Computed values

## Ba1 Mg2 Sb2 [#164]
PET-OMAD-S (machine-learned potential) results
lowest zone-centre optic mode frequency (negative when imaginary): 70.36 cm⁻¹
linear CTE α_avg (300 K): 13.80 ppm/K
α⊥c(300 K): 4.494 ppm/K
c-axis coefficient of thermal expansion (CTE) at room temperature: 32.41 ppm/K
Grüneisen parameter at room temperature: 1.226
Cp at room temperature: 121.35 J/(mol K)

## Al2 Si2 Sr1 [#164]
PET-OMAD-S (machine-learned potential) results
lowest zone-centre optic mode frequency (negative when imaginary): 115.6 cm⁻¹
linear CTE α_avg (300 K): 10.86 ppm/K
α⊥c(300 K): 9.057 ppm/K
c-axis coefficient of thermal expansion (CTE) at room temperature: 14.46 ppm/K
Grüneisen parameter at room temperature: 1.109
Cp at room temperature: 112.80 J/(mol K)